{"formula": "RuGa₃₁Sb₂₄As₈", "sg": "Cm", "xc": "r2SCAN+rVV10", "magnetic moment [μB per formula unit]": 0.00}
{"formula": "SrCaY₂", "sg": "P4mm", "xc": "DFT (r2SCAN)", "magnetic moment [μB/formula unit]": 0.6}
{"formula": "CuSO4", "sg": "Pnma", "xc": "r2SCAN0", "remark": "in its own antiferromagnetic order", "magnetic moment [μB per formula unit]": 0.00}
{"formula": "SrPdIn", "sg": "Pnma", "xc": "r2SCAN+rVV10", "total spin moment per formula unit [μB]": 0.00}
{"formula": "Sr3YBi3", "sg": "P213", "xc": "r2SCAN+rVV10", "net moment [μB per formula unit]": 0.00}
{"formula": "LiMgH₃", "sg": "R3̄", "xc": "DFT (r2SCAN)", "net magnetic moment [μB/formula unit]": 0.00}
{"formula": "Cu₂MgO₄", "sg": "Fd3̄m", "xc": "DFT-PBEsol", "magnetic moment [μB/formula unit]": 0.00}
{"formula": "MnIr4", "sg": "I4/m", "xc": "r2SCAN+SOC", "remark": "not the ground state", "net magnetic moment [μB/formula unit]": 3.36}
{"formula": "Tl₂MnSiSe₄", "sg": "I4̄2m", "xc": "PBEsol+SOC", "total spin moment [μB per formula unit]": 0.00}
{"formula": "Cs₃CaNp₂O₉", "sg": "P3̄m1", "xc": "DFT (r2SCAN)", "total spin moment [μB per formula unit]": 0.00}
{"formula": "PbFeO(BO₃)", "sg": "Pnma", "xc": "MS2", "remark": "in its own antiferromagnetic order", "total magnetic moment [μB/formula unit]": 0.00}
{"formula": "ScCu₂O₄", "sg": "I4₁/a", "xc": "DFT-PBEsol", "remark": "other calculations of this phase find no net moment", "magnetic moment [μB/formula unit]": 0.71}
{"formula": "Ca2Mn3O8", "sg": "R-3m", "xc": "r2SCAN+rVV10", "remark": "the magnetic order is undecided", "magnetic moment [μB per formula unit]": 9.00}
{"formula": "K3Mn2VO8", "sg": "P-3m1", "xc": "DFT (r2SCAN)", "remark": "another spin order may be lower", "net moment per formula unit [μB]": 5.99}
{"formula": "ZnAl₂Te₄", "sg": "Pc", "xc": "hybrid DFT (HSE06)", "net moment per formula unit [μB]": 0.00}
{"formula": "Gd₃Mo₆SbO₂₄", "sg": "P1", "xc": "DFT (r2SCAN)", "remark": "the magnetic order is undecided", "magnetic moment per formula unit [μB]": 21.00}
{"formula": "chalcopyrite LiAlTe₂", "xc": "DFT (r2SCAN)", "net magnetic moment [μB/formula unit]": 0.00}
{"formula": "Rb₃MoO₄", "sg": "P2₁/c", "xc": "r2SCAN+U", "remark": "the magnetic order is undecided", "net magnetic moment per formula unit [μB]": 1.00}
{"formula": "RuCu₃Ni₂", "sg": "P3m1", "xc": "vdW-DF-cx", "remark": "another spin order may be lower", "total spin moment [μB per formula unit]": 1.06}
{"formula": "PdNbO₄", "sg": "P2₁/c", "xc": "DFT (r2SCAN)", "net moment [μB per formula unit]": 0.00}
{"formula": "MnFe₂Co", "sg": "P6̄m2", "xc": "DFT-PBE", "remark": "doubtful; another spin order may be lower", "net moment [μB/formula unit]": 2.37}
{"formula": "CuGaTe₂", "sg": "Pna2₁", "xc": "r2SCAN+rVV10", "magnetic moment per formula unit [μB]": 0.00}
{"formula": "VRe₄N₃", "sg": "P6₃/mmc", "xc": "DFT (r2SCAN)", "magnetic moment [μB per formula unit]": 0.00}
{"formula": "Hf2SnSb3", "sg": "P-4m2", "xc": "r2SCAN+rVV10", "net magnetic moment [μB/formula unit]": 0.00}
{"formula": "MoGeSi", "sg": "P4/nmm", "xc": "r2SCAN+rVV10", "magnetic moment per formula unit [μB]": 0.00}
{"formula": "Co₃Pt₅", "sg": "P4/mmm", "xc": "hybrid DFT (HSE06)", "remark": "doubtful: the cells may be in different spin or electronic states, so their differences needn't come from the stated change", "magnetic moment [μB/formula unit]": 7.95}
{"formula": "Mo2Re2FeCoGa2", "sg": "P-4m2", "xc": "DFT-PBEsol", "total spin moment [μB per formula unit]": 0.15}
{"formula": "Ba₁₈Sr₃₅MgO₅₄", "sg": "P1", "xc": "DFT (r2SCAN)", "magnetic moment per formula unit [μB]": 0.00}
{"formula": "Mn₂FePdNi₂", "sg": "P3m1", "xc": "SCAN", "remark": "another spin order may be lower", "magnetic moment [μB per formula unit]": 12.38}
{"formula": "CdTh₅Se₄", "sg": "I4/m", "xc": "r2SCAN+rVV10", "total spin moment [μB per formula unit]": 0.00}
{"formula": "IrNi₂Cu", "sg": "Pmmm", "xc": "WC", "magnetic moment per formula unit [μB]": 0.50}
{"formula": "IrPt₂", "sg": "P3̄m1", "xc": "DFT (r2SCAN)", "magnetic moment per formula unit [μB]": 0.00}